| compound | symmetry | system | method | result |
|---|---|---|---|---|
| SnMnTl2F6 | R-3 | - | r2SCAN+U shifted to the HSE06 gap | refractive index n (λ → ∞) 1.88; high-frequency dielectric constant 3.55; n(589 nm) 1.95; optical birefringence (λ → ∞) 0.029; birefringence at a wavelength of 589 nm 0.045; V_d 18 |
| quartz-type GaAsO4 | - | - | r²SCAN | mean onsite force constant of the gallium atoms 376 N/m; mean onsite force constant of the arsenic atoms 813 N/m; mean onsite force constant of the oxygen atoms 307 N/m |
| BiPd6Ba2P | Pmmn | - | r²SCAN | Bader partial charge averaged over Ba sites 1.33 e; Bader partial charge averaged over Pd sites -0.42 e; Bader partial charge averaged over Bi sites -0.10 e; Bader partial charge averaged over P sites -0.04 e |
| Rh5NiV2 | I4/mmm | Ni_Rh–Rh_Ni double antisite, charge: 0 | r²SCAN | E_f (close antisite pair) -0.28 eV |